DFT results

compound & symmetry & case & method & mean tensile surface stress (τ$_{11}$ + τ$_{22}$)/2 [N/m] \\
\hline
Sc$_{3}$Cu$_{4}$Ge$_{4}$(121) slab & Immm, No. 71 & Cu-terminated, with Ge beneath & r2SCAN & 1.3 \\
ThSi & Pnma & (101) surface, ending in Th over Th and Si & r2SCAN & 2.0 \\
Rb(100) slab & Im-3m, No. 229 & Rb-terminated, with Rb beneath & r2SCAN & 0.1 \\
V$_{4}$MoSb$_{4}$(210) slab & I4/m, No. 87 & terminated by VSb (out of V$_{4}$MoSb$_{2}$), with Sb, V$_{3}$MoSb (out of V$_{4}$MoSb$_{2}$) and Sb beneath & r2SCAN & 0.3 \\
Zr$_{5}$AgSb$_{3}$(10-11) slab & P6$_{3}$/mcm, No. 193 & terminated by a half layer of Ag, with Zr beneath & r2SCAN & 2.3 \\
CrB-type NbB(110) slab & - & Nb-terminated, with B beneath & r2SCAN & 4.1 \\
ThTe$_{2}$I$_{2}$(11-2) slab & C2/m, No. 12 & TeI-terminated, with Th beneath & r2SCAN+rVV10 & 0.1 \\
SrAu$_{2}$Sn$_{2}$(001) slab & P4/nmm, No. 129 & terminated by a half layer of Au, with Sn beneath & r2SCAN & 0.8 \\
thortveitite-type Mn$_{2}$As$_{2}$O$_{7}$(001) slab & - & terminated by a half layer of Mn, with 2 O beneath & r2SCAN+U & -0.7 \\